Computed values

Compound & Space group & System & Method & Result \\
\hline
In$_2$PdBaSi & I4mm & - & r2SCAN meta-GGA & interband imaginary permittivity ε″ at 0.5 eV 30; interband imaginary permittivity ε″ at 0.75 eV 13; interband imaginary permittivity ε″ at 1 eV 11; interband imaginary permittivity ε″ at 1.25 eV 17; interband imaginary permittivity ε″ at 1.5 eV 16; interband imaginary permittivity ε″ at 2 eV 22 \\
CuCsF$_6$ & R-3m & - & r2SCAN meta-GGA & average electron effective mass 4.40 m_0 \\
NiYLa$_2$ & Pnma & (110) surface plane, 8.6 Å thick film & r2SCAN meta-GGA & work function φ 2.89 eV \\
WSi$_2$/Si(111), with Bi segregation & - & - & r2SCAN meta-GGA & interfacial energy 1.88 J m⁻² \\
Sn$_2$BaO$_3$ & Imma & (001) surface plane, 15.4 Å thick film & HSE12 & computed band gap E$_g$ 1.84 eV \\
AuIn$_2$(111)/1L-WSSe (Se side down) & - & - & r2SCAN+rVV10 & unrelaxed W$_{sep}$ 0.410 J m⁻²; monolayer–substrate separation 2.97 Å; work function Φ of the contact 4.21 eV; ΔE$_{vac}$ on adding the sheet 0.644 eV \\
MoBr$_2$Cl$_2$ & C2/m & - & r2SCAN+U+rVV10 & energy separation to the next valence band of the same spin 0.10 eV \\
Zn$_2$Ni$_5$As & I4/mmm & - & r2SCAN meta-GGA & unscreened plasma energy of the conduction electrons 4.12 eV; smallest principal Drude plasma energy ħω_p 3.98 eV; first (lowest) plasmon energy 17.21 eV; −Re(ε)/Im(ε) at a wavelength of 633 nm 0.56; total solar absorptance of an opaque surface 37 %; daylight transmission at 10 nm thickness 29 % \\